We ran r²SCAN+rVV10 with HSE06 band edges on antisite indium on the arsenic sublattice (In(As)) in orthorhombic InAsS3 [Cmc2_1, #36] (in the growth that favours it most) (remark: further charges may be stable; Its formation energy is below zero at every Fermi level, so either the crystal takes up this defect in bulk, or a competing phase that would limit it isn't listed) and found that its defect formation energy at mid-gap is -0.15 eV. When substitutional silicon on the arsenic site (Si(As)) in orthorhombic SbO5As [P2_12_12_1, #19] (in the growth that favours it most) is calculated with r²SCAN with HSE06 band edges (remark: further charges may be stable), the defect formation energy at mid-gap is 1.45 eV. We ran r²SCAN with HSE06 band edges on substitutional aluminum on the zinc site (Al(Zn)) in tetragonal Cu2ZnSnS4 (CZTS) [I-4, #82] (in the growth that favours it most) (remark: further charges may be stable) and found that its defect formation energy at mid-gap is 0.41 eV. We ran r²SCAN with HSE06 band edges on substitutional antimony on the tin site (Sb(Sn)) in monoclinic SnHgCu2Se3S [Cm, #8] (in the growth that favours it most) (remark: further charges may be stable) and found that its defect formation energy at mid-gap is 0.47 eV. When F on O's site in BaHf(BO3)2 [R-3c] (in the growth that favours it most) is calculated with r²SCAN with HSE06 band edges (remark: further charges may be stable), the defect formation energy at mid-gap is 0.61 eV. We ran r²SCAN with HSE06 band edges on substitutional calcium on the sodium site (Ca(Na)) in hexagonal MgNa6S4 [P6_3mc, #186] (site 6c at 0.47 0.53 0.33, in the growth that favours it most) and found that its defect formation energy at mid-gap is -0.44 eV. When interstitial S in HgBeS2 [Pna21] (in the growth that favours it most) is calculated with r²SCAN with HSE06 band edges, the defect formation energy at mid-gap is 2.10 eV. When a selenium interstitial (Se(i)) in tetragonal Al2GeSe [I-42d, #122] (in the growth that favours it most) is calculated with r²SCAN with HSE06 band edges (remark: further charges may be stable), the defect formation energy at mid-gap is 2.87 eV. We ran r²SCAN with HSE06 band edges on a phosphorus-site vacancy (V(P)) in tetragonal SnZn2SiP4 [I-4, #82] (in the growth that favours it most) and found that its defect formation energy at mid-gap is 1.96 eV. When a lithium-on-rubidium antisite in rubidium lithium hafnium sulfide (RbLiHfS3) [Cmcm] (in the growth that favours it most) is calculated with r²SCAN with HSE06 band edges, the defect formation energy at mid-gap is 0.75 eV. When Cl on O's site in C13H20N2O [P-1] (in equilibrium with the phases into which the crystal would decompose) is calculated with r²SCAN+rVV10 with HSE06 band edges, the defect formation energy at mid-gap is 3.27 eV. When an antimony-site vacancy (V(Sb)) in half-Heusler PtTbSb (in the growth that favours it most) is calculated with r²SCAN with HSE06 band edges (remark: further charges may be stable), the defect formation energy at mid-gap is 2.97 eV.